| crystal | symmetry | theory | result |
|---|---|---|---|
| Ta3TiMn8W4 | Pm-3m | PBEsol+DMFT | Sommerfeld coefficient γ 28.30 mJ/(mol K²) |
| MnSn2Te4 | C2/m | r2SCAN+rVV10 | distance to the convex hull 48 meV per atom; E_coh 3.20 eV per atom; N(EF) 0.32 per eV per atom; bare linear specific-heat coefficient γb 5.32 mJ/(mol K²); density 6.34 g/cm3; formation energy E_f calculated with spin–orbit coupling (SOC) -0.283 eV per atom |